| Formula | Symmetry | System | Functional | Mn²⁺ emission energy (r2SCAN+U) [eV] |
|---|---|---|---|---|
| double perovskite Ca$_{3}$TeO$_{6}$ | - | - | r2SCAN+U, scaled to measurement | 2.18 |
| TaZn$_{2}$Sr$_{4}$SbO$_{10}$F$_{2}$ | Cm | ion: Mn2+ | r2SCAN+U, scaled to measurement | 1.86 |
| Ba2SrWO6 | C2/m | - | r2SCAN+U, scaled to measurement | 1.97 |
| MgPbI$_{4}$ | P2/m | - | r2SCAN+U, scaled to measurement | 1.83 |